Simulation summary

We ran DFT-r2SCAN on Pb2K2Ge2O7 in P-3, no. 147 and found that its volume of the unit cell (13 atoms) is 229.4 Å³ and its volume per atom is 17.65 Å³. When W2TaN3 in P-62m, no. 189 is calculated with MACE-MPA-0 (machine-learned potential), the volume of the unit cell (Z = 1) is 60.75 Å³ and the volume per atom is 10.12 Å³.